Simulation summary

Formula, Space group, System, Method, Remark, Result
GaGeTe(0001) [R3̄m]/Zn₃Mo₂O₉(001) [P2₁/m] interface, -, -, r2SCAN+rVV10 with HSE06 band edges, -, valence band offset E_v(GaGeTe) − E_v(Zn₃Mo₂O₉) 2.40 eV; conduction band offset E_c(GaGeTe) − E_c(Zn₃Mo₂O₉) -1.20 eV
Rb3Bi3US8, R-3m, -, r2SCAN+rVV10, -, 5f orbital population per U atom (occupied states) 2.9; mean energy of the filled uranium 5f states measured from the valence band edge -0.71 eV; 3p orbital population per S atom (occupied states) 4.8; mean energy of the filled sulfur 3p states measured from the valence band edge -2.75 eV
monoclinic BiYSe₃, "P2₁/m, No. 11", H interstitial, DD-RSH-CAM, -, charge-state transition level (+1/−1) referenced to the VBM 1.54 eV; charge-state transition level (+1/−1) under the CBM 0.51 eV
FeRh3Ir12, P4/mmm, -, r²SCAN, -, maximum local spin magnetic moment μ_spin within a sphere 3.21 μB
scheelite-type potassium metaperiodate, -, O vacancy, HSE06, further charges may be stable, charge-state transition level (+1/0) referenced to the VBM 1.00 eV; charge-state transition level (+1/0) under the CBM 3.44 eV
rhombohedral Ga₂Au₂Ni₃, "R3̄m, No. 166", -, PET-OMat-S (machine-learned potential), without LO-TO splitting, highest optical phonon frequency at Γ 248 cm⁻¹
CaMo2O7, P21, -, r²SCAN, -, C44 5.2 GPa; C55 10.1 GPa; C66 12.3 GPa; C15 8.3 GPa; C25 5.0 GPa; C35 -3.8 GPa
brannerite-type cadmium metavanadate, "C2/m, No. 12", -, r²SCAN, -, ε_s 19.2
tetragonal ordered In₀.₅Al₀.₅Sb, "P4̄m2, No. 115", (001) plane strained biaxially by +1.6%, r²SCAN, -, calculated energy gap 0.79 eV
monoclinic Y₄ZnSe₇, "Cm, No. 8", -, mBEEF, -, hole effective mass (harmonic mean over directions) 0.548 m_e
hexagonal ZnCuLa₂Si₂, "P6̄m2, No. 187", -, r²SCAN, -, lattice parameter along the a axis 4.194 Å; cell length c 8.697 Å; crystallographic density D_x 5.802 g/cm3; mean nearest-neighbour distance 2.681 Å; closest atom–atom distance 2.421 Å
orthorhombic UFeKS₃, "Cmcm, No. 63", -, r²SCAN, -, C11 86.7 GPa; C12 17.0 GPa; C13 6.9 GPa; C22 40.4 GPa; C23 13.7 GPa; C33 94.5 GPa
LuInI6, C2, "sheet, 1 layer", PET-MAD-S 1.6+D3(BJ) (machine-learned potential), -, cleavage energy E_cl 0.19 J/m²
Ca3UO6, P21/c, -, r²SCAN, without LO-TO splitting, highest optical phonon frequency at Γ 723 cm⁻¹
tetragonal ordered Mg₀.₂Cd₀.₈S, "I4̄, No. 82", -, r2SCAN and r2SCAN+rVV10, -, frequency of the highest polar LO mode 369 cm⁻¹
LaCO, C2/m, O vacancy, r2SCAN with HSE06 band edges, further charges may be stable, photoluminescence linewidth at room temperature for recombination of a valence-band hole with the defect in charge state +1 0.52 eV
monoclinic In₂ZnCu₂S₅, "Cm, No. 8", -, r2SCAN with spin–orbit coupling, -, VB spin splitting 0.00 meV; coefficient α of the SOC-induced valence-band spin splitting 0.06 eV Å; CB spin splitting 0.00 meV; SOC-induced spin-splitting parameter α (conduction band) 0.10 eV Å
U4Ir7Be6, Im-3m, -, r²SCAN, -, magnetic moment per atom 0.00 μB per atom
monoclinic Ag₅S₂F₂, "C2/m, No. 12", -, r²SCAN, -, ⟨ε_2^inter⟩ (800–2500 nm) 7.6
cryolite-type trisodium hexafluorochromate, -, -, r2SCAN+U, -, energy above the ground-state hull 0.0 meV/atom; crystallographic density D_x 3.21 g/cm3
monoclinic Al₂InSb₃, "Cc, No. 9", "Sn substitutional on In, growth conditions giving the lowest defect formation energy", r2SCAN+rVV10 with HSE06 band edges, -, ΔE_f(q = +1) with the Fermi energy at the VBM -0.32 eV; ΔE_f(q = 0) with the Fermi energy at the VBM 0.90 eV; ΔE_f(q = -1) with the Fermi energy at the VBM 2.33 eV
tetragonal AgLa₃, "P4/mmm, No. 123", "(001) surface plane, terminated by La over Ag and, on the other side, terminated by La over La and Ag", r²SCAN, -, average surface energy 0.67 J/m²; mean tensile surface stress averaged over in-plane directions 0.5 N/m
orthorhombic MoBa₃N₃, "Cmcm, No. 63", -, PBEsol, -, volume 21.5 Å³ per atom
tetragonal ordered Al₀.₅In₀.₂₅Ga₀.₂₅, "P4/mmm, No. 123", -, r2SCAN+rVV10, doubtful, DOS near E_F (about ±0.2 eV) 0.376 states/eV per atom; average v_F 12.65 10⁵ m/s